Within PBEsol, trigonal CaHfMoO₆ in P312 is found to have a unit cell volume of 118.5 Å³, a number of formula units Z of 1 and a volume per atom of 13.17 Å³. Within HISS, NaSrRhF6 in P312 is found to have a unit cell volume (Z = 1) of 136.1 Å³. orthorhombic PbSi₅ in Imm2 was studied in PET-OMAD-S (machine-learned potential), where its unit cell volume equals 271.2 Å³ and its number of atoms in the cell equals 12. Within r2SCAN+SOC, cubic AlAgCu₄ in F4̄3m is found to have a unit cell volume of 316.8 Å³ and a number of formula units Z of 4. Within BEEF-vdW, cubic elemental tantalum (Ta) in Im3̄m is found to have a unit cell volume (2 atoms) of 36.70 Å³. cubic CuWMoAl in F4̄3m was studied in PBEsol, where its unit cell volume (Z = 4) equals 230.4 Å³ and its volume per atom equals 14.40 Å³. trigonal Sr₂MgH₆ in P3̄m1 was studied in PBEsol, where its unit cell volume (9 atoms) equals 105.2 Å³ and its volume per atom equals 11.69 Å³. Within PBEsol, rhombohedral Mg₃In₂Se₆ in R3 is found to have a unit cell volume (hexagonal axes, 33 atoms) of 910.2 Å³ and a volume per atom of 27.58 Å³. orthorhombic YIrAl₂ in Cmcm was studied in HSE06, where its unit cell volume equals 304.1 Å³ and its number of formula units Z equals 4. Hf5Pt3Si8 in Pm was studied in PBEsol, where its unit cell volume equals 255.7 Å³ and its number of formula units Z equals 1. Within HSE06, tetragonal V₂Rh₂ZnIn in P4mm is found to have a unit cell volume (Z = 1) of 91.71 Å³. Within r2SCAN, orthorhombic BaPbAu₂Cl₄F₂ in Cmm2 is found to have a unit cell volume (20 atoms) of 486.6 Å³.